{"formula": "Mn4Rh5Zn", "sg": "P4/mmm", "xc": "DFT (r2SCAN)", "net spin moment [Bohr magnetons per atom]": 0.0}
{"formula": "As4CdIn4S", "sg": "R3m", "case": "Sn_{In} center, Wyckoff position 3a (0, 0, 0.6)", "xc": "hybrid DFT (HSE06)", "ε(+/0) − Ev [eV]": 0.47, "donor ionization energy (+/0) [eV]": 0.00}
{"formula": "MgO9Sr3Ta2", "sg": "P-3m1", "case": "CB electrons", "xc": "HSE06 + SOC", "thermoelectric power (TEP) at 900 K with doping of 1e+18 per cubic centimetre [μV/K]": -664, "thermoelectric power (TEP) at 900 K with doping of 1e+19 per cubic centimetre [μV/K]": -467, "thermoelectric power (TEP) at 900 K with doping of 1e+20 per cubic centimetre [μV/K]": -282, "thermoelectric power (TEP) at 900 K with doping of 1e+21 per cubic centimetre [μV/K]": -141}
{"formula": "Li2Ag2TiSe4", "sg": "C222", "xc": "DFT-PBEsol", "E_form [eV atom⁻¹]": -0.7}
{"formula": "Y2Zn3In3", "sg": "Pmmm", "xc": "DFT (r2SCAN)", "average Bader volume per Y atom [Å³]": 16.4, "average Bader volume per Zn atom [Å³]": 20.6, "average Bader volume per In atom [Å³]": 25.8}
{"formula": "amorphous Al2HfO5", "case": "Fe_{Al} center, site-averaged", "xc": "hybrid DFT (HSE06)", "remark": "this method missed its lab check; a learned potential made the glass", "vertical charge transition level above the VBM, charge -2 to -1 [eV]": 3.65, "vertical transition level (-2 → -1), depth below the conduction band minimum [eV]": 2.12}
{"formula": "amorphous Hf53Zr47 oxynitride with 25% N", "xc": "r2SCAN+rVV10", "remark": "a learned potential made the glass", "volumetric mass density [g cm⁻³]": 7.769, "elastic modulus [GPa]": 141.787, "mean cation coordination number": 6.176, "bond length averaged over all bonds [Å]": 2.133, "E_form [eV atom⁻¹]": -3.141}
{"formula": "MgSc2Zr", "sg": "P4/mmm", "xc": "DFT-PBEsol", "average volume per atom [A^3/atom]": 23}
{"formula": "Ba3SeTe2", "sg": "P-3m1", "case": "hole-type charge carriers", "xc": "r2SCAN + SOC", "thermoelectric power (TEP) at 300 K with doping of 1e+18 per cubic centimetre [μV/K]": 445, "thermoelectric power (TEP) at 300 K with doping of 1e+19 per cubic centimetre [μV/K]": 259, "thermoelectric power (TEP) at 300 K with doping of 1e+20 per cubic centimetre [μV/K]": 122, "thermoelectric power (TEP) at 300 K with doping of 1e+21 per cubic centimetre [μV/K]": 42}
{"formula": "CaMo2O5", "sg": "P2_1/m", "case": "biaxially strained by +1.5% in the (100) plane", "xc": "DFT (r2SCAN)", "lowest zone-center optical phonon frequency (negative if imaginary) [cm-1]": -92.49}
{"formula": "GaHf3Ni12", "sg": "P4/mmm", "xc": "DFT (r2SCAN)", "dNN(Ni–Ga) [Å]": 2.49, "Ni–Ni nearest-neighbor distance [Å]": 2.49, "dNN(Hf–Ni) [Å]": 2.59}
{"formula": "Ir2Y4Zn", "sg": "R-3m", "xc": "DFT (r2SCAN)", "PDOS(EF) of yttrium 4d orbitals per eV per atom of Y": 0.74, "PDOS(EF) of iridium 5d orbitals per eV per atom of Ir": 0.23, "PDOS(EF) of zinc 3d orbitals per eV per atom of Zn": 0.017}
{"formula": "BiO3Rb3", "sg": "P2_13", "xc": "DFT (r2SCAN)", "E_hull [meV per atom]": 0.0, "cohesive energy of the solid [eV atom⁻¹]": 3.34, "ρ_calc [g cm⁻³]": 5.03, "spin-orbit-corrected formation energy per atom [eV atom⁻¹]": -1.430}
{"formula": "BaSrZrTiO6", "sg": "P4mm", "xc": "DFT-PBEsol", "average volume per atom [A^3/atom]": 13}
{"formula": "O4Sn3Sr", "sg": "P-62c", "xc": "DFT (r2SCAN)", "remark": "has imaginary modes", "clamped-ion dielectric permittivity ε(∞)": 5.77, "refractive index (RI)": 2.40, "optical anisotropy Δn": 0.093, "reflectivity below the band gap": 0.170, "αe [Å³ per formula unit]": 21.3, "highest infrared-active longitudinal optical mode frequency [cm-1]": 649}
{"formula": "Sr4Zr3TiO12", "sg": "P-1", "case": "Ti vacancy", "xc": "hybrid DFT (HSE06)", "ε(0/4-) − Ev [eV]": 1.66, "Ec − ε(0/4-) [eV]": 2.58}
{"formula": "alpha-O5V2", "case": "biaxially strained by +3% in the (100) plane", "xc": "DFT (LDA)", "remark": "doubtful: it relaxed to a cell whose proportions differ from the given one's by over 8%", "strain energy [meV per atom]": 10.35, "direction-averaged in-plane stress σip (positive for tension) [GPa]": 4.358}
{"formula": "AlAs2In2N", "sg": "I-4m2", "xc": "DFT (r2SCAN)", "remark": "without LO-TO splitting", "highest-frequency Γ mode without LO–TO splitting [cm-1]": 432}
{"formula": "K3N11P6", "sg": "P4_132", "case": "Vac_{N} center, 12d (0.12, 0.2, 0.45), μi fixed by the compound's decomposition products", "xc": "r2SCAN with HSE06 band edges", "remark": "further charges may be stable", "defect formation energy with EF halfway between the VBM and CBM [eV]": 2.30}
{"formula": "RbNaRuO3", "sg": "C2/c", "xc": "DFT (r2SCAN)", "E_hull [meV per atom]": 57, "cohesive energy of the solid [eV atom⁻¹]": 4.19, "ρ_calc [g cm⁻³]": 4.74}
{"formula": "A15 Nb3Au(100) covered by hexagonal Mg(10-10)", "xc": "r2SCAN+rVV10", "interfacial work of separation [J m⁻²]": 2.75, "closest atomic contact across the interface [Å]": 2.52, "contact potential difference Φ(Mg) − Φ(Nb3Au) [eV]": -0.949}
{"formula": "CrMnO6Sn", "sg": "P4_2nm", "case": "for T = 600 K", "xc": "r2SCAN+U", "median heat-carrier MFP [nm]": 24, "median velocity of the phonons responsible for heat conduction [km s⁻¹]": 4.0, "median τ of heat-carrying phonons [ps]": 5.3}
{"formula": "ordered Hg0.125Cd0.875Te", "sg": "F-43m", "case": "CB electrons", "xc": "r2SCAN + SOC", "remark": "The undoped crystal's own electrons and holes change the coefficient by 10 μV/K or more up to 10¹⁸ per cm³ at 900 K, and the second set's often at heavier doping and lower temperature too. Those values hang on the gap, and on giving electrons and holes the same relaxation time. r2SCAN usually makes a gap too narrow. HSE06 gives these bands a gap of 1.00 eV", "peak relaxation-time-normalized power factor at 300 K [×10¹⁰ W/(m K² s)]": 1.0, "peak relaxation-time-normalized power factor at 600 K [×10¹⁰ W/(m K² s)]": 2.8, "peak relaxation-time-normalized power factor at 900 K [×10¹⁰ W/(m K² s)]": 5.0}
{"formula": "Cl10LiNb2OTe4", "sg": "P1", "xc": "r2SCAN+rVV10", "net spin moment [Bohr magnetons per atom]": 0.0}
{"formula": "AlLa3NiS7", "sg": "P6_3", "xc": "DFT (r2SCAN)", "La phonon band center [cm-1]": 106, "Ni phonon band center [cm-1]": 142, "Al phonon band center [cm-1]": 340, "S phonon band center [cm-1]": 228}
{"formula": "LiNbO3-type MgO3Ti", "sg": "R3c", "case": "biaxially strained by -1% in the (0001) plane", "expt.": "unstrained MgO3Ti (geikielite (hexagonal), R-3): refractive index = 2.19 (mean index)", "xc": "HSE06+BSE", "binding energy Eb of the lowest-energy direct exciton [eV]": 0.887, "EX (lowest bright state) [eV]": 4.619, "refractive index at 589 nm including excitonic effects": 2.270}
{"formula": "CsSe3TmZn", "sg": "Cmcm", "xc": "r2SCAN+rVV10", "remark": "without LO-TO splitting", "highest-frequency Γ mode without LO–TO splitting [cm-1]": 238}
{"formula": "ILi2O6Sc", "sg": "R3", "case": "O_{i} center", "xc": "r2SCAN with HSE06 band edges", "number of unpaired electrons (q = +2)": 0.00, "number of unpaired electrons (q = +1)": 1, "number of unpaired electrons (q = 0)": 0.00, "number of unpaired electrons (q = -2)": 0.00}
{"formula": "Fe2PtPdGe2", "sg": "P4mm", "xc": "DFT-PBEsol", "net spin moment [Bohr magnetons per atom]": 0.6}
{"formula": "Br2ClCsCu", "sg": "I4/mmm", "xc": "r2SCAN+rVV10", "conduction-band effective mass parallel to the ab plane [m₀]": 0.15}
{"formula": "CaO2", "sg": "Pna21", "case": "(210) surface, ending in O over Ca, from the bulk band edges", "xc": "hybrid DFT (HSE06)", "surface ionisation energy [eV]": 5.6}
{"formula": "BaCuP", "sg": "Cmcm", "xc": "r2SCAN+rVV10", "PDOS(EF) of barium 5d orbitals per eV per atom of Ba": 0.004, "PDOS(EF) of copper 3d orbitals per eV per atom of Cu": 0.003, "PDOS(EF) of phosphorus 3p orbitals per eV per atom of P": 0.014}